DFT results

At the r2SCAN level, Cd2SeTe [Cm] shows a unit cell volume (16 atoms) of 511.3 Å³.
At the r2SCAN level, Zn2GeTe4 [I-42m] shows a unit cell volume of 433.9 Å³, a number of formula units Z of 2 and a volume per atom of 30.99 Å³.
According to PBE, MnCrO4 [Cmcm] has a unit cell volume of 298.1 Å³ and a number of atoms in the cell of 24.
At the r2SCAN level, YRuPO [P4/nmm] shows a unit cell volume (8 atoms) of 124.7 Å³ and a volume per atom of 15.59 Å³.
According to r2SCAN+D3(BJ), Ti2Pt2S6TeSe [P1] has a unit cell volume of 242.8 Å³ and a number of formula units Z of 1.
According to r2SCAN, LuScNb2Si2 [Pmma] has a unit cell volume (Z = 2) of 230.2 Å³ and a volume per atom of 19.18 Å³.
According to r2SCAN+rVV10, Sn2SeS [R3m] has a unit cell volume (hexagonal axes, 12 atoms) of 334.6 Å³.
According to vdW-DF3-opt2, rock-salt CsH [Fm-3m] has a unit cell volume (8 atoms) of 247.4 Å³.
At the PBEsol level, LiNiO6I [P312] shows a unit cell volume (9 atoms) of 98.75 Å³.
According to PET-MAD-S 1.6 (machine-learned potential), TiNbSiC [P63mc] has a unit cell volume (8 atoms) of 106.9 Å³.
According to PBE, cubic AlSb has a unit cell volume of 240.7 Å³ and a number of atoms in the cell of 8.
According to PET-OMat-S (machine-learned potential), MnCo3 [Pm-3m] has a unit cell volume of 41.35 Å³ and a number of formula units Z of 1.
According to HSE06, BiCu3Se4 [Cm] has a unit cell volume (16 atoms) of 353.1 Å³.
At the PET-OMat-S (machine-learned potential) level, MnFeNi6 [P4/mmm] shows a unit cell volume of 89.21 Å³, a number of atoms in the cell of 8 and a volume per atom of 11.15 Å³.
At the r2SCAN level, Y3Ru2Au [P4/mmm] shows a unit cell volume (6 atoms) of 124.1 Å³.
At the r2SCAN level, Ba2PuZrO6 [Fm-3m] shows a unit cell volume (40 atoms) of 635.2 Å³ and a volume per atom of 15.88 Å³.